Computed values

HfZrCu (space group P4/mmm) was studied in r2SCAN, where its R(450 nm) equals 62 %, its R(550 nm) equals 52 %, its R(633 nm) equals 55 % and its R(650 nm) equals 56 %.

Within r2SCAN+rVV10 shifted to the HSE06 gap, Ba3CeS7 (space group Imm2) is found to have a refractive index extrapolated to infinite wavelength of 2.39, a high-frequency dielectric constant ε<sub>∞</sub> of 5.69, a real part of the complex refractive index at 589 nm of 2.85, a birefringence in the long-wavelength limit of 0.109, a birefringence value (Δn) at λ = 589 nm of 0.045 and a direct absorption onset at α = 1 μm⁻¹ of 2.14 eV.

ZrBi (space group Cmcm) was studied in r2SCAN, where its Zr 4d partial density of states at the Fermi level per eV per Zr atom equals 1.02, its Bi 6s partial density of states at the Fermi level per eV per Bi atom equals 0.010 and its Bi 6p partial density of states at the Fermi level per eV per Bi atom equals 0.17.

YFe<sub>4</sub>Sb<sub>2</sub> (space group P4<sub>2</sub>/mnm) was studied in r2SCAN, where its Y 4d orbital occupancy per atom equals 2.4, its occupied Y 4d band centre relative to E<sub>F</sub> equals -2.57 eV, its Fe 3d orbital occupancy per atom equals 6.8, its occupied Fe 3d band centre relative to E<sub>F</sub> equals -2.74 eV, its Sb 5s orbital occupancy per atom equals 1.5 and its occupied Sb 5s band centre relative to E<sub>F</sub> equals -10.60 eV.

Within r2SCAN, Sr15Ca4Mg (space group P4/mmm) is found to have a nearest-neighbour Sr–Mg distance of 3.97 Å, a nearest-neighbour spacing d(Sr–Sr) of 3.97 Å and a nearest-neighbour Sr–Ca distance of 4.20 Å.

La<sub>3</sub>BC<sub>2</sub>Br<sub>2</sub> (space group Pnma) was studied in r2SCAN, where its ρ × λ (worst axis) equals 784 ×10⁻¹⁶ Ω m².

ordered Mg<sub>0.5</sub>Cd<sub>0.5</sub>S (space group I-42d) (temperature: 300 K) was studied in r2SCAN, where its lattice heat conductivity equals 8.4 W/mK, its κ<sub>lat</sub> without phonon-isotope scattering equals 8.6 W/mK, its lattice thermal conductivity of a polycrystal with 100 nm grains equals 3.3 W/mK, its lattice thermal diffusivity α<sub>L</sub> equals 5.4 mm²/s, its heat capacity at constant volume (C<sub>v</sub>) equals 1.56 MJ/(m³ K) and its heat-capacity-weighted anharmonic phonon linewidth as a percentage of frequency equals 1.4.

Within r2SCAN, a neutral S vacancy defect (site 1 of 3) in W<sub>3</sub>MoS<sub>3</sub>Te<sub>5</sub> (space group P1) (24-atom cell, chemical potentials of the pure elements) (remark: doubtful: it includes the strain energy of another functional's geometry) is found to have an energy of formation of 3.53 eV.

73.4ZrO<sub>2</sub>–19Ta<sub>2</sub>O<sub>5</sub>–7.6Nb<sub>2</sub>O<sub>5</sub> glass (mol%) was studied in r2SCAN+rVV10 (remark: a learned potential made the glass; this method failed its lab check; its conductivities tend to be low), where its harmonic Allen-Feldman heat conductivity at 300 K equals 0.889 W/mK and its heat diffusivity at 300 K equals 0.368 mm²/s.

Within PBEsol, TaCu5Al4 (space group P4/mmm) (on the lattice of TaCo5Al4) is found to have a theoretical energy gap of 0.00 eV.

mercury monoxide (space group P3<sub>2</sub>21) (under biaxial strain of +4.5% in the (11-20) plane) was studied in BLYP+D3, where its theoretical smallest direct gap equals 0.688 eV.

N on O's site in NaCa2Si3O8(OH) (space group P-1) (site 2i at 0.23 0.59 0.6) was studied in HSE06, where its acceptor level (0/-1) above E<sub>v</sub> equals 2.80 eV and its acceptor level (0/-1) below E<sub>c</sub> equals 3.96 eV.

RhPtZnIn (space group Pmmm) was studied in r2SCAN, where its C<sub>abs</sub>/V of a small sphere in water (400–700 nm) equals 19 μm²/μm³ and its C<sub>abs</sub>/V of a small sphere in water (700–1350 nm) equals 5.9 μm²/μm³.

Sr<sub>3</sub>Ge<sub>2</sub>O<sub>7</sub> (space group I4/mmm) was studied in r2SCAN, where its one-dimensional r.m.s. amplitude of vibration of strontium atoms at 0 K equals 0.037 Å, its one-dimensional r.m.s. amplitude of vibration of germanium atoms at 0 K equals 0.032 Å and its one-dimensional r.m.s. amplitude of vibration of oxygen atoms at 0 K equals 0.056 Å.

Within r2SCAN with spin–orbit coupling, FeNiRh (space group I4mm) is found to have a spin part of the magnetisation of 1.55 T.

Cu3Si3B2 (space group P1) (no spin) was studied in r2SCAN, where its ρ<sub>calc</sub> equals 4.80 g cm⁻³, its cohesive energy (E<sub>coh</sub>) equals 4.70 eV per atom and its D(E<sub>F</sub>) equals 0.141 per eV per atom.

BaPbCu2F8 (space group I422) was studied in r2SCAN, where its V/N equals 15.5 A^3/atom.

VW3Cr4 (space group P4/mmm) was studied in r2SCAN, where its color coordinate L* equals 82, its CIELAB a* (+ red, − green) equals 0.00, its CIE b* equals 1 and its C*<sub>ab</sub> equals 1.

Within r2SCAN with spin–orbit coupling, hole carriers in BaSi<sub>6</sub>ON<sub>8</sub> (space group Imm2) is found to have a 600 K Seebeck coefficient when doped to 1e+18 carriers per cubic centimeter of 785 μV/K, a 600 K Seebeck coefficient when doped to 1e+19 carriers per cubic centimeter of 587 μV/K, a 600 K Seebeck coefficient when doped to 1e+20 carriers per cubic centimeter of 390 μV/K and a 600 K Seebeck coefficient when doped to 1e+21 carriers per cubic centimeter of 201 μV/K.

Within r2SCAN+D3(BJ)-ATM, a Be-for-Sn substitution in ilmenite cadmium metastannate (1 out of 8) is found to have a net spin magnetic moment per cell of 2 Bohr magnetons and a largest atomic spin magnetic moment of 0.538 Bohr magnetons.

amorphous Zr51B20Si15P14 was studied in r2SCAN (remark: a learned potential made the glass), where its density d equals 5.56 g cm⁻³.

Within r2SCAN, a (100)-oriented surface of Si<sub>5</sub>As<sub>2</sub> (space group Cmcm) is found to have a surface energy γ of 0.90 J/m^2.

Na2Rh2NpS6 (space group C2/m) was studied in r2SCAN shifted to the HSE06 gap, where its theoretical absorption onset energy minus bandgap equals 0.35 eV, its direct absorption onset at α = 10 μm⁻¹ equals 2.83 eV, its direct absorption coefficient at 589 nm equals 0.00 per μm and its maximum theoretical PV efficiency for a 0.5-micrometer-thick absorber (direct absorption only) equals 13.3 %.

Ga on Hf's site in MgHfN2 (space group I41/amd) was studied in a hydrogen-like model (on r2SCAN's band mass) (remark: a hydrogen-like estimate), where its acceptor transition level relative to the valence band maximum equals 0.00 eV and its deepest defect transition level, from the nearer of the VBM and CBM equals 0.00 eV.